Calculations on tetragonal Pt5TiSi [#123] with r2SCAN yield a bulk modulus of 246 GPa. With r2SCAN+U+rVV10, we obtain for orthorhombic NH4CoPO4·H2O [#62] a mean Bader charge (N) of -1.22 e, a mean Bader charge (H) of 0.55 e, a mean Bader charge (Co) of 1.46 e, a mean Bader charge (P) of 3.86 e and a mean Bader charge (O) of -1.48 e. Calculations on monoclinic Ta2O5 [#12] with r2SCAN+rVV10 yield a highest phonon frequency of 1033 cm-1, a highest longitudinal phonon frequency at gamma of 1016 cm-1, a mean phonon frequency of 367 cm-1, a Debye temperature of the mean phonon frequency of 704 K, a widest phonon gap of 0 cm-1 and a zero point energy of 68.3 meV/atom. Calculations on triclinic InPt7Pd4 [#2] with r2SCAN yield a field gradient Vzz (In) of 2.77 ×10²¹ V/m², a field gradient's asymmetry (In) of 0.45, a quadrupole coupling size (In) of 51.8 MHz and a highest NQR line (In) of 8.49 MHz. Calculations on orthorhombic VAgCs2S4 [#70] with r2SCAN+rVV10 yield an electrons per atom (filled shells, Cs 5p) of 6.0, a band centre from the valence band top (filled shells, Cs 5p) of -7.83 eV, an electrons per atom (filled shells, Ag 4d) of 9.7, a band centre from the valence band top (filled shells, Ag 4d) of -3.63 eV, an electrons per atom (filled shells, V 3d) of 3.8 and a band centre from the valence band top (filled shells, V 3d) of -2.53 eV. With optB86b-vdW, we obtain for Mo2CrRuN4 [P3m1] (P3m1 order with 9% unlike pairs) (remark: doubtful: it includes the strain energy of another functional's geometry) an energy relative to the P-3m1 order with 18% unlike pairs of 68.89 meV/atom. With r2SCAN with HSE06 band edges, we obtain for Y3Si5 on a SiGe (001) substrate an electron barrier of 0.432 eV and a hole barrier of 0.602 eV. With r2SCAN, we obtain for trigonal Zr3HfC2Te2 [#156] an electrons per atom (filled shells, Hf 5d) of 3.0, an electrons per atom (filled shells, Zr 4d) of 3.0, an electrons per atom (filled shells, C 2p) of 3.3, a band centre from the Fermi level (filled shells, C 2p) of -3.50 eV, an electrons per atom (filled shells, Te 5s) of 1.7 and a band centre from the Fermi level (filled shells, Te 5s) of -12.57 eV. Calculations on tetragonal Cu4Hg [#87] (+2% strain applied along the [110] axis) with SG4 yield a volume of 13.2 Å³ per atom. Calculations on rhombohedral Ag2Ba3 [#148] with r2SCAN yield a net moment of 0.05 μB per atom. With r2SCAN, we obtain for rhombohedral HfP2S6 [#146] a refractive indices for light polarised (across c) of 2.564 and a refractive indices for light polarised (along c) of 2.098. Calculations on Co on La's site in amorphous La2O3 with HSE06 (remark: this method failed its lab check; a learned potential made the glass) yield a standard deviation over sites of the transition level above valence band (+1/0) of 0.13 eV, a standard deviation over sites of the transition level above valence band (0/-1) of 0.29 eV and a standard deviation over sites of the transition level above valence band (-1/-2) of 0.39 eV.